DFT results

With r2SCAN meta-GGA, we obtain for Ta₂O₅ (space group Cmmm) a volume of the unit cell of 193.0 Å³, a number of formula units Z of 2 and a volume per atom of 13.79 Å³.
With SCAN, we obtain for ScTiCu₄In₂ (space group P4/mmm) a volume of the unit cell (8 atoms) of 121.5 Å³.
Calculations on tetragonal LaOCl (space group P4/nmm) with DFT (PBEsol) yield a volume of the unit cell (Z = 2) of 113.5 Å³.
With r2SCAN meta-GGA, we obtain for Li₄La₃Ge₄ (space group Immm) a volume of the unit cell (Z = 2) of 473.4 Å³.
With r2SCAN meta-GGA, we obtain for Pd₆In₂B (space group P4/mmm) a volume of the unit cell of 137.6 Å³ and a number of formula units Z of 1.
Calculations on AgCuAu₂ (space group Pmm2) with BEEF-vdW yield a volume of the unit cell of 68.78 Å³ and a number of formula units Z of 1.
With r2SCAN+U, we obtain for Fe₃VO₆ (space group Pc) a volume of the unit cell (Z = 2) of 203.0 Å³.
Calculations on SrMgPtGe₂ (space group I4̄m2) with DFT (PBEsol) yield a volume of the unit cell (10 atoms) of 200.8 Å³.
With Stillinger-Weber (force field), we obtain for CdHg₂Zn₂S₅ (space group R3m) a volume of the unit cell (hexagonal axes) of 1367 Å³ and a number of formula units Z of 6.
With MACE-MPA-0 (machine-learned potential), we obtain for Ta₂NbCo₂Mo₄ (space group C2/m) a volume of the unit cell of 278.1 Å³, a number of atoms in the cell of 18 and a volume per atom of 15.45 Å³.
Calculations on Li₂CdSiS₃Te (space group Cm) with DFT (PBEsol) yield a volume of the unit cell of 355.3 Å³, a number of formula units Z of 2 and a volume per atom of 22.21 Å³.
Calculations on AgBSe₂ (space group Cc) with r2SCAN+rVV10 yield a volume of the unit cell (Z = 4) of 299.7 Å³ and a volume per atom of 18.73 Å³.
With DFT (PBEsol), we obtain for Pd₄Co₂Si₃ (space group Amm2) a volume of the unit cell (Z = 2) of 230.7 Å³.
Calculations on CuIn₂Se₃I (space group P1) with r2SCAN+rVV10 yield a volume of the unit cell of 198.2 Å³ and a number of atoms in the cell of 7.
Calculations on Zr₃MoC₂N₂ (space group Cm) with SevenNet-l3i5 (machine-learned potential) yield a volume of the unit cell of 194.9 Å³, a number of formula units Z of 2 and a volume per atom of 12.18 Å³.
Calculations on GaSnTaO₆ (space group P4₂nm) with r2SCAN0 yield a volume of the unit cell (Z = 2) of 198.2 Å³.
With DFT (PBEsol), we obtain for PtHf₄N₃ (space group P6₃/mmc) a volume of the unit cell (16 atoms) of 210.4 Å³ and a volume per atom of 13.15 Å³.
With r2SCAN+rVV10, we obtain for Cs₂AgPdI₅ (space group Pmm2) a volume of the unit cell (Z = 1) of 367.1 Å³ and a volume per atom of 40.79 Å³.
Calculations on EuIrGe (space group Pnma) with DFT (PBE) yield a volume of the unit cell of 240.8 Å³ and a number of atoms in the cell of 12.
Calculations on BaPbNb₂N₂O₄ (space group I4mm) with TM yield a volume of the unit cell of 283.9 Å³, a number of atoms in the cell of 20 and a volume per atom of 14.20 Å³.
Calculations on Th₂PAsO (space group P2/m) with DFT (PBEsol) yield a volume of the unit cell (10 atoms) of 225.7 Å³.
Calculations on Sr₃PdAu₂ (space group Cmmm) with r2SCAN meta-GGA yield a volume of the unit cell of 644.2 Å³ and a number of formula units Z of 4.
With r2SCAN meta-GGA, we obtain for LaSmAl (space group Pnma) a volume of the unit cell (Z = 4) of 355.1 Å³ and a volume per atom of 29.59 Å³.
With r2SCAN meta-GGA, we obtain for RuIrSn₆ (space group C2/m) a volume of the unit cell of 701.8 Å³ and a number of formula units Z of 4.